With r2SCAN, we obtain for Ru3FeMg3Sb2TeO20 (space group Cmm2) an E(trial's own order) − E(lowest order found, collinear or not) of 0.0 meV per magnetic atom, a frozen-geometry noncollinear (NCL) energy gain of 0.0 meV per magnetic atom, an energy gain of noncollinear order over the lowest collinear state of 0.0 meV per magnetic atom, a stabilisation energy of non-coplanar magnetic order with respect to the lowest-energy planar or collinear order of 0.0 meV per magnetic atom, a stabilization energy of the lowest collinear or noncollinear state relative to the ferromagnet of 0.0 meV per magnetic atom and a magnetization allowing for noncollinear spins of 0.12 T.